* monoclinic Ba$_8$V$_7$O$_{22}$ [#12]: r2SCAN+U calculated band gap 0.57 eV